rev-vdW-DF2 gives cubic ZrMnCoGe [F-43m] (+3% (001) biaxial strain) (remark: without LO-TO splitting) a highest zone-center phonon of 242 cm⁻¹.
r2SCAN+rVV10 predicts that C2H5LiS [P21/c] (remark: without LO-TO splitting) has a highest zone-center phonon of 3109 cm⁻¹.
r2SCAN meta-GGA predicts that SrNb5Se8 [C2/m] has a magnetic moment of 0.00 μB per atom.
HISS predicts that orthorhombic CaCuO2 [Cmmm] (-3% (010) biaxial strain) has an energy relative to the unstrained cell of 21.61 meV/atom and a mean in-plane stress, positive in tension of -10.43 GPa.